Task: estimate the DFT-r2SCAN result for orthorhombic Ca2MgIr2Al (Ibam).
Answer: energy above the ground-state hull 42 meV/atom, cohesive energy per atom 4.51 eV atom⁻¹, DOS at EF 0.25 per eV per atom, band-structure Sommerfeld coefficient γ_band 3.54 mJ/(mol K²), mass per unit volume 6.91 g/cm^3 and ΔEf with SOC -0.527 eV atom⁻¹